The C–O complex (C_Si–O_C) in 4H-carborundum (P6_3mc) was studied in DFT-r2SCAN, where its double donor level (2+/+) above Ev equals 0.90 eV and its donor level (+/0) above Ev equals 2.15 eV.
A native Y interstitial in monoclinic potassium lithium yttrium fluoride (P2_1/c) was studied in DFT-HSE06, where its double donor level (2+/+) above Ev equals 6.94 eV, its double donor level (2+/+) below Ec equals 2.63 eV, its donor level (+/0) above Ev equals 8.19 eV and its donor level (+/0) below Ec equals 1.37 eV.
Within r2SCAN+rVV10 with HSE06 band edges, an interstitial H atom in orthorhombic Ag1 Ba1 Te3 Y1 (Cmcm) (remark: further charges may be stable) is found to have a transition level (+/-) above Ev of 0.62 eV and a transition level (+/-) below Ec of 0.74 eV.
Within DFT-HSE06, Zr at the La position in orthorhombic As3 La1 Zn3 (Pnma) (remark: further charges may be stable) is found to have a donor level (+/0) above Ev of 0.44 eV and a donor level (+/0) below Ec of 0.00 eV.
Within DFT-HSE06, a vacancy on the O sublattice in alpha-gallium sesquioxide (remark: further charges may be stable) is found to have a transition level (2+/0) above Ev of 3.24 eV and a transition level (2+/0) below Ec of 1.38 eV.
Te on the Al site in monoclinic Al1 Ga1 Te3 (Cc) was studied in DFT-HSE06, where its donor level (+/0) above Ev equals 0.33 eV, its donor level (+/0) below Ec equals 1.07 eV, its acceptor level (0/-) above Ev equals 0.57 eV and its acceptor level (0/-) below Ec equals 0.83 eV.
Within PBE0, Zr at the Al position in sapphire (aluminum(III) oxide) is found to have a donor level (+/0) above Ev of 6.52 eV and an acceptor level (0/-) above Ev of 7.77 eV.
Within r2SCAN+rVV10 with HSE06 band edges, F on Se's site in Ba4SeS3 (Cmmm) (remark: further charges may be stable) is found to have a donor level (+/0) above Ev of 2.96 eV and a donor level (+/0) below Ec of 0.04 eV.
Within DD-RSH-CAM, a vacancy on the O sublattice in rhombohedral B6 Ba7 O18 Zr1 (R-3) (18f lattice site located at 0.04, 0.87, 0.17) is found to have a double acceptor level (-/2-) above Ev of 7.32 eV.
Li at the Mg position in post-perovskite magnesium metagermanate was studied in r2SCAN with HSE06 band edges (remark: further charges may be stable), where its acceptor level (0/-) above Ev equals 1.34 eV and its acceptor level (0/-) below Ec equals 3.39 eV.
Mg on In's site in InSbO4 (P21/c) was studied in DD-RSH-CAM (remark: further charges may be stable), where its acceptor level (0/-) above Ev equals 1.97 eV and its acceptor level (0/-) below Ec equals 2.05 eV.
C on O's site next to Hf on In's site in bixbyite In2O3 (Ia-3) was studied in PBE0 (remark: C_O–Hf_In(+2) has rearranged away from the named sites), where its transition level (2+/0) above Ev equals 2.88 eV.